Computed values

Compound & Space group & Functional & Peak figure of merit with electrons at 300 K for the calculated lattice \\
\hline
Cu$_2$CdO$_4$ & I4$_1$/a & derived from AMSET without the carriers' screening of phonons (r2SCAN's bands fitted to HSE06's, with spin-orbit coupling), and from the phonons' Boltzmann equation (r2SCAN+U) & 0.027 \\